First-principles data

Q: What does HSE06+D3 give for MoSe₂ (space group P6₃/mmc)?
A: The cell volume V is 114.3 Å³ and the number of atoms in the cell is 6.

Task: estimate the rev-vdW-DF2 result for AlIn₅Ga₂Te₂Se₆ (space group Pm).
Answer: unit cell volume 470.1 Å³, number of formula units Z 1 and volume per atom 29.38 Å³

Q: What does DFT-PBE give for α-NbO₂ (space group I4₁/a)?
A: The cell volume (96 atoms) is 1149 Å³.

Q: What does DFT-PBEsol give for Cr₃AgSe₈ (space group C2/m)?
A: The unit cell volume is 536.9 Å³ and the number of formula units Z is 2.

Task: estimate the DFT (r2SCAN) result for O3-NaRhO2 (space group R-3m).
Answer: cell volume V (hexagonal axes, 12 atoms) 128.9 Å³ and volume per atom 10.74 Å³

Q: What does DFT (r2SCAN) give for NiPdGeSi (space group Pmn2₁)?
A: The volume of the unit cell is 113.0 Å³ and the number of atoms in the cell is 8.

Q: What does r2SCAN+rVV10 give for Cu₂CdSnTe₄ (space group Fmm2)?
A: The volume of the conventional unit cell is 951.2 Å³, the number of formula units Z is 4 and the volume per atom is 29.72 Å³.

Q: What does DFT (r2SCAN) give for KTa(BO3)2 (space group R-3)?
A: The cell volume (hexagonal axes) is 376.2 Å³, the number of atoms in the cell is 30 and the volume per atom is 12.54 Å³.

Task: estimate the DFT (LDA) result for VMoC (space group I4̄m2).
Answer: unit cell volume 136.9 Å³, number of formula units Z 4 and volume per atom 11.41 Å³

Task: estimate the r2SCAN+U result for Co₃NbO₆ (space group R3).
Answer: unit cell volume (hexagonal axes) 309.6 Å³, number of atoms in the cell 30 and volume per atom 10.32 Å³

Task: estimate the DFT-PBEsol result for Ag₂ScGe (space group P4/mmm).
Answer: volume of the conventional unit cell 70.46 Å³ and number of atoms in the cell 4

Q: What does DFT (r2SCAN) give for T2-phase NaNbO₃?
A: The volume of the conventional unit cell is 118.9 Å³ and the number of atoms in the cell is 10.

Task: estimate the r2SCAN+rVV10 result for Ti₂Si (space group P6₃/mmc).
Answer: cell volume V (Z = 2) 89.19 Å³ and volume per atom 14.87 Å³

Task: estimate the r2SCAN+U result for KMnF₆ (space group C2/m).
Answer: unit cell volume 220.8 Å³ and number of formula units Z 2

Q: What does rVV10 give for ZnS₂ (space group Pa3̄)?
A: The unit cell volume is 219.8 Å³, the number of formula units Z is 4 and the volume per atom is 18.32 Å³.

Q: What does r2SCAN+U give for inverse spinel NiFe2O4 (space group Imma)?
A: The cell volume (Z = 4) is 291.8 Å³ and the volume per atom is 10.42 Å³.

Q: What does DFT (r2SCAN) give for AlCr₃O₆ (space group R3)?
A: The cell volume V (hexagonal axes, Z = 3) is 280.8 Å³ and the volume per atom is 9.360 Å³.

Task: estimate the DFT (r2SCAN) result for Li2NiF4 (space group P1).
Answer: conventional cell volume 351.0 Å³ and number of atoms in the cell 35

Q: What does DFT (r2SCAN) give for Na₂OsF₇ (space group Fd3̄m)?
A: The cell volume V is 1049 Å³ and the number of formula units Z is 8.

Task: estimate the SevenNet-0+D3(BJ) (machine-learned potential) result for MgCdS₂ (space group R3m).
Answer: conventional cell volume (hexagonal axes) 284.3 Å³ and number of atoms in the cell 12

Q: What does optB88-vdW give for NaLuPo₂ (space group R3̄m)?
A: The unit cell volume (hexagonal axes) is 394.9 Å³, the number of formula units Z is 3 and the volume per atom is 32.91 Å³.

Q: What does hybrid DFT (HSE06) give for YTi₃Al₈ (space group R3m)?
A: The cell volume V (hexagonal axes) is 609.1 Å³ and the number of atoms in the cell is 36.

Task: estimate the DFT-PBEsol result for La₄NiPt₃Bi₄ (space group P4̄3m).
Answer: cell volume 316.2 Å³, number of atoms in the cell 12 and volume per atom 26.35 Å³

Task: estimate the DFT (r2SCAN) result for Ni₂Cl₅F₃ (space group Cm) (remark: not the ground state; doubtful).
Answer: cell volume (Z = 2) 449.4 Å³ and volume per atom 22.47 Å³

Q: What does DFT-PBEsol give for Hf3V5Zn2 (space group Amm2)?
A: The unit cell volume (20 atoms) is 313.6 Å³.

Q: What does DFT-PBEsol give for Sn₃Si₂ (space group R3m)?
A: The unit cell volume (hexagonal axes) is 852.9 Å³ and the number of formula units Z is 6.

Task: estimate the PBE+D4 result for β-MgCl₂ (space group P3̄m1).
Answer: volume of the conventional unit cell 66.58 Å³ and number of atoms in the cell 3

Q: What does vdW-DF give for LiIr (space group P-6m2)?
A: The cell volume is 27.67 Å³ and the number of atoms in the cell is 2.

Task: estimate the DFT (r2SCAN) result for WBeC₂ (space group I4̄2d).
Answer: volume of the unit cell 180.3 Å³ and number of formula units Z 4

Q: What does DFT-PBEsol give for NbTaCr (space group Imma)?
A: The unit cell volume is 192.3 Å³, the number of atoms in the cell is 12 and the volume per atom is 16.02 Å³.

Q: What does DFT (LDA) give for Cs₂SnI₆ (space group Fm3̄m)?
A: The unit-cell volume (36 atoms) is 1436 Å³.

Task: estimate the rev-vdW-DF2 result for ZrSeTe (space group C2/m).
Answer: cell volume V (Z = 4) 334.4 Å³